DFT (PBE) gives NaPF6 (Fm-3m) a cell volume V of 501.6 Å³ and a number of atoms in the cell of 32.
PBE+U predicts that monoclinic Li2VCrO4 (C2/c) has a unit-cell volume of 299.8 Å³ and a number of formula units Z of 4.
rigid-ion Morse (force field) predicts that orthorhombic Li2GeO3 (lithium metagermanate) (Cmc21) has a volume of the conventional unit cell of 263.9 Å³, a number of formula units Z of 4 and a volume per atom of 10.99 Å³.
DFT (r2SCAN) predicts that orthorhombic MgIn2CuAl3Ge2 (Amm2) has a unit-cell volume (Z = 2) of 334.0 Å³.
MACE-MPA-0 (machine-learned potential) gives rhombohedral YGa3O6 (R3) a volume of the unit cell (hexagonal axes, Z = 3) of 332.7 Å³ and a volume per atom of 11.09 Å³.
DFT (PBE) gives Zn4S2TeSe (I-42m) a volume of the conventional unit cell of 374.2 Å³, a number of atoms in the cell of 16 and a volume per atom of 23.39 Å³.
HSEsol gives CsBiSeTe (R3m) a volume of the conventional unit cell (hexagonal axes, 12 atoms) of 432.4 Å³ and a volume per atom of 36.04 Å³.
SOGGA predicts that rhombohedral HfNbC (R3m) has a volume of the unit cell (hexagonal axes, Z = 3) of 132.4 Å³.
PET-OMAD-S (machine-learned potential) gives trigonal Sr3P2 (strontium phosphide) (P-3m1) a cell volume V (Z = 1) of 148.0 Å³.
r²SCAN+D3(BJ) gives monoclinic CuAg7S4 (Cm) a volume of the conventional unit cell of 443.1 Å³ and a number of formula units Z of 2.
vdW-DF-C09 gives Cu3TaSe3Te (R3m) a unit cell volume (hexagonal axes, 24 atoms) of 541.6 Å³.
hybrid DFT (HSE06) predicts that tetragonal Sr4Cu2MgTe2Se2F4 (P-4m2) has a conventional cell volume (15 atoms) of 322.2 Å³.
PET-OMat-S (machine-learned potential) predicts that hexagonal Hf2Zr3In (P-6m2) has a volume of the unit cell (Z = 1) of 138.7 Å³.
r²SCAN+rVV10 gives triclinic CNS2F5 (P-1) a cell volume of 259.6 Å³ and a number of atoms in the cell of 18.
DFT (r2SCAN) gives L21 SmCu2In a volume of the unit cell (16 atoms) of 296.6 Å³ and a volume per atom of 18.54 Å³.
hybrid DFT (HSE06) gives cubic SrGeF6 (strontium hexafluorogermanate) (Fm-3m) a conventional cell volume of 598.3 Å³ and a number of formula units Z of 4.